Computed values

[SevenNet-0 (machine-learned potential)] Ir5Ni (space group P4/mmm), (110) in-plane biaxial strain of +2%: lowest optical phonon frequency at Γ (imaginary shown as negative) = 11.00 cm-1
[DFT-r2SCAN] Ni2Ir (space group Pnma): total DOS at the Fermi energy calculated with SOC = 1.19 per eV per atom, cohesive energy including spin-orbit coupling = 5.15 eV/atom
[DFT-r2SCAN] CuAlGeSe4 (space group I-4), temperature: 300 K: ω at 50% κph accumulation (100 nm grains) = 48 cm-1, ω at 90% κph accumulation (100 nm grains) = 83 cm-1
[r2SCAN+rVV10] orthorhombic perovskite SrRuO3 (010)/tetragonal Cu2WS4 (001) interface: shortest interatomic distance across the interface = 2.28 Å, interfacial dipole energy = -0.42 eV